DFT results

Calculations on orthorhombic TaBiBa₂O₆ (space group Pmm2) with AM05 yield a unit cell volume of 176.6 Å³ and a number of formula units Z of 1.

With DFT (PBEsol), we obtain for PoAlGaTe4 (space group I-4) a unit cell volume (14 atoms) of 434.0 Å³.

With r2SCAN+rVV10, we obtain for La2H5 (space group R-3m) a unit cell volume (hexagonal axes, Z = 3) of 263.8 Å³ and a volume per atom of 12.56 Å³.

With PBE+U, we obtain for Ca3Gd4Pt4Sn13 (space group P4/m) a unit cell volume (24 atoms) of 615.4 Å³.

Calculations on rock-salt lithium fluoride with SevenNet-0 (machine-learned potential) yield a unit cell volume of 68.32 Å³, a number of formula units Z of 4 and a volume per atom of 8.540 Å³.

Calculations on tetragonal cesium triiodide (space group I4/mmm) with PBE+D3(BJ) yield a unit cell volume of 338.4 Å³ and a number of formula units Z of 2.

Calculations on Li3In (space group Fm-3m) with DFT (PBE) yield a unit cell volume of 295.7 Å³ and a number of atoms in the cell of 16.

Calculations on LiMoO2 (space group R-3m) with r2SCAN+U yield a unit cell volume (hexagonal axes, 12 atoms) of 121.9 Å³.

Calculations on monoclinic NiScY (space group P2₁/m) with r2SCAN meta-GGA yield a unit cell volume of 381.1 Å³ and a number of atoms in the cell of 18.

Calculations on rhombohedral Ru₄Ge₃Si (space group R3) with PET-OMat-S (machine-learned potential) yield a unit cell volume (hexagonal axes) of 343.1 Å³ and a number of formula units Z of 3.

With SevenNet-0 (machine-learned potential), we obtain for coesite (silicon dioxide) a unit cell volume (Z = 16) of 571.0 Å³ and a volume per atom of 11.90 Å³.

With r2SCAN meta-GGA, we obtain for monoclinic SnZrSr₂O₆ (space group Pm) a unit cell volume of 184.4 Å³ and a number of atoms in the cell of 10.